Computed values

Task: estimate the r²SCAN result for Heusler ScPd₂Al [Fm3̄m].
Answer: λ 0.51, relative contribution of the three lowest phonon branches to λ 67 %, superconducting transition temperature 0.80 K, anisotropic Tc 1.1 K, superconducting transition temperature from the McMillan formula 0.93 K and Allen-Dynes superconducting critical temperature 0.95 K

Q: What does PBEsol + spin-orbit coupling give for ZrTiSbP [P6₃mc]?
A: The λ is 0.13, the relative contribution of the three lowest phonon branches to λ is 16 %, the superconducting transition temperature is 0.00 K, the anisotropic Tc is 0.00 K, the γ (with electron-phonon mass enhancement) is 3.0 mJ/(K² mol of formula units) and the N_↑(EF) + N_↓(EF) is 0.28 per eV per atom.

Task: estimate the r²SCAN result for YPd₂In [Fm3̄m].
Answer: λ 0.62, relative contribution of the three lowest phonon branches to λ 65 %, superconducting transition temperature 1.4 K, anisotropic Tc 1.4 K, superconducting transition temperature from the McMillan formula 1.5 K and Allen-Dynes superconducting critical temperature 1.6 K

Task: estimate the r²SCAN result for B2 ScAg [Pm-3m].
Answer: λ 0.40, relative contribution of the three lowest phonon branches to λ 67 %, superconducting transition temperature 0.18 K, anisotropic Tc 0.20 K, superconducting transition temperature from the McMillan formula 0.22 K and Allen-Dynes superconducting critical temperature 0.22 K

Q: What does PBEsol + spin-orbit coupling give for D019 MoIr₃?
A: The λ is 0.37, the relative contribution of the three lowest phonon branches to λ is 11 %, the superconducting transition temperature is 0.18 K, the anisotropic Tc is 0.19 K, the superconducting transition temperature from the McMillan formula is 0.20 K and the Allen-Dynes superconducting critical temperature is 0.20 K.

Task: estimate the r²SCAN result for BaRhCuZn [R3m].
Answer: λ 0.37, relative contribution of the three lowest phonon branches to λ 46 %, superconducting transition temperature 0.00 K, anisotropic Tc 0.00 K, γ (with electron-phonon mass enhancement) 6.5 mJ/(K² mol of formula units) and N_↑(EF) + N_↓(EF) 0.51 per eV per atom

Q: What does GGA-PBEsol give for Ca₄Pd₅P₅ [Cmcm]?
A: The λ is 0.39, the relative contribution of the three lowest phonon branches to λ is 7 %, the superconducting transition temperature is 0.24 K, the anisotropic Tc is 0.23 K, the superconducting transition temperature from the McMillan formula is 0.27 K and the Allen-Dynes superconducting critical temperature is 0.28 K.

Q: What does PBEsol + spin-orbit coupling give for Ni2ZrSb [P63/mmc]?
A: The λ is 0.43, the relative contribution of the three lowest phonon branches to λ is 27 %, the superconducting transition temperature is 0.51 K, the anisotropic Tc is 0.68 K, the superconducting transition temperature from the McMillan formula is 0.57 K and the Allen-Dynes superconducting critical temperature is 0.58 K.

Q: What does PBEsol + spin-orbit coupling give for Sr3Ta4O12 [Im-3]?
A: The λ is 0.21, the relative contribution of the three lowest phonon branches to λ is 8 %, the superconducting transition temperature is 0.00 K, the anisotropic Tc is 0.00 K, the γ (with electron-phonon mass enhancement) is 9.7 mJ/(K² mol of formula units) and the N_↑(EF) + N_↓(EF) is 0.18 per eV per atom.

Q: What does PBEsol + spin-orbit coupling give for CuAgAu₂ [P4/mmm]?
A: The λ is 0.18, the relative contribution of the three lowest phonon branches to λ is 45 %, the superconducting transition temperature is 0.00 K, the anisotropic Tc is 0.00 K, the γ (with electron-phonon mass enhancement) is 3.3 mJ/(K² mol of formula units) and the N_↑(EF) + N_↓(EF) is 0.30 per eV per atom.

Q: What does r²SCAN give for Ca₃Zn₃Al [Cmcm]?
A: The λ is 0.34, the relative contribution of the three lowest phonon branches to λ is 12 %, the superconducting transition temperature is 0.00 K, the anisotropic Tc is 0.00 K, the γ (with electron-phonon mass enhancement) is 12 mJ/(K² mol of formula units) and the N_↑(EF) + N_↓(EF) is 0.54 per eV per atom.

Q: What does GGA-PBEsol give for Ti₅As₃ [Pnma]?
A: The λ is 0.61, the relative contribution of the three lowest phonon branches to λ is 9 %, the superconducting transition temperature is 3.2 K, the anisotropic Tc is 3.2 K, the superconducting transition temperature from the McMillan formula is 3.5 K and the Allen-Dynes superconducting critical temperature is 3.6 K.

Q: What does PBEsol + spin-orbit coupling give for tantalum diboride [I4₁/amd]?
A: The λ is 0.69, the relative contribution of the three lowest phonon branches to λ is 35 %, the superconducting transition temperature is 7.4 K, the anisotropic Tc is 7.6 K, the superconducting transition temperature from the McMillan formula is 8.7 K and the Allen-Dynes superconducting critical temperature is 9.1 K.

Q: What does r²SCAN give for SrNiGe₂ [Cmcm]?
A: The λ is 0.47, the relative contribution of the three lowest phonon branches to λ is 26 %, the superconducting transition temperature is 0.75 K, the anisotropic Tc is 1.0 K, the superconducting transition temperature from the McMillan formula is 0.85 K and the Allen-Dynes superconducting critical temperature is 0.87 K.

Experiment gives ThIrSi3 (I4mm) a superconducting temperature of 1.75 K (tI10).
Q: What does PBEsol + spin-orbit coupling give for ThIrSi₃ [I4mm]?
A: The λ is 0.46, the relative contribution of the three lowest phonon branches to λ is 27 %, the superconducting transition temperature is 0.78 K, the anisotropic Tc is 0.82 K, the superconducting transition temperature from the McMillan formula is 0.95 K and the Allen-Dynes superconducting critical temperature is 0.97 K.

Task: estimate the r²SCAN result for CaNiCu₂ [R3̄m].
Answer: λ 0.21, relative contribution of the three lowest phonon branches to λ 29 %, superconducting transition temperature 0.00 K, anisotropic Tc 0.00 K, γ (with electron-phonon mass enhancement) 4.7 mJ/(K² mol of formula units) and N_↑(EF) + N_↓(EF) 0.41 per eV per atom